Computed values

DFT (r2SCAN) predicts that TiW2 in P-3m1 has a computed SOC-corrected band gap of 0.00 eV.

DFT (r2SCAN) gives WFe2Ni2 in C2/m a computed SOC-corrected band gap of 0.00 eV.